DFT results

With r²SCAN, we obtain for BaCaMgTe3 (Cmcm, no. 63) a volume of the unit cell of 839.5 Å³ and a number of formula units Z of 4. Calculations on zinc-blende BeSe with r2SCAN+rVV10 yield a unit-cell volume of 136.4 Å³ and a number of formula units Z of 4.